Within r2SCAN+rVV10, BaYAgTe2S (Cmcm) is found to have a F_vib including zero-point energy at 50 K of 21 meV atom⁻¹, a F_vib including zero-point energy at 100 K of 14 meV atom⁻¹, a F_vib including zero-point energy at 200 K of -13 meV atom⁻¹, a F_vib including zero-point energy at 298 K of -52 meV atom⁻¹, a F_vib including zero-point energy at 600 K of -215 meV atom⁻¹ and a F_vib including zero-point energy at 1000 K of -491 meV atom⁻¹.

CuGaSnS4 (I-4) was studied in r2SCAN (remark: signs depend on the cell's orientation), where its piezoelectric stress coefficient e14 equals -0.14 C/m², its piezoelectric stress coefficient e15 equals 0.11 C/m², its piezoelectric stress coefficient e31 equals 0.08 C/m² and its piezoelectric stress coefficient e36 equals -0.27 C/m².